{"formula": "terbium iron chromium oxide Tb4FeCr3O12", "sg": "P-1", "xc": "r2SCAN+rVV10", "volume of the conventional unit cell (20 atoms) [Å³]": 219.4}
{"formula": "Ne", "sg": "Im-3m", "xc": "PET-OMat-S+D3(BJ) (machine-learned potential)", "volume of the conventional unit cell [Å³]": 42.93, "number of atoms in the cell": 2}
{"formula": "GaAlP2", "sg": "P-4m2", "xc": "r2SCAN+D3(BJ)", "volume of the conventional unit cell [Å³]": 81.32, "number of atoms in the cell": 4, "volume per atom [Å³]": 20.33}
{"formula": "Li2Sn2C3", "sg": "R3m", "xc": "PET-OMAD-S (machine-learned potential)", "volume of the conventional unit cell (hexagonal axes) [Å³]": 291.2, "number of atoms in the cell": 21}
{"formula": "InAl2NP2", "sg": "I-4m2", "xc": "DFT-HSE06", "volume of the conventional unit cell (12 atoms) [Å³]": 212.8}
{"formula": "delafossite YCuO2", "sg": "R-3m", "xc": "DFT (LDA)", "volume of the conventional unit cell (hexagonal axes, 12 atoms) [Å³]": 176.2, "volume per atom [Å³]": 14.69}
{"formula": "Sr2Co2Ge2N", "sg": "C2/m", "xc": "DFT-r2SCAN", "volume of the conventional unit cell (Z = 2) [Å³]": 262.8, "volume per atom [Å³]": 18.77}
{"formula": "vanadium sulfide VS2", "sg": "R3m", "xc": "rVV10", "volume of the conventional unit cell (hexagonal axes) [Å³]": 160.2, "number of atoms in the cell": 9}
{"formula": "La5PSb4", "sg": "I4/mmm", "xc": "GAM", "volume of the conventional unit cell [Å³]": 702.5, "number of atoms in the cell": 20}
{"formula": "AlN4Cl3", "sg": "C2/c", "xc": "r2SCAN+D4", "volume of the conventional unit cell (Z = 4) [Å³]": 747.2}
{"formula": "ZnGa2Se2S2", "sg": "C2", "xc": "r2SCAN+rVV10", "volume of the conventional unit cell [Å³]": 619.6, "number of atoms in the cell": 28}
{"formula": "CaZnPN", "sg": "P4/nmm", "xc": "revTPSS", "volume of the conventional unit cell (Z = 2) [Å³]": 123.9}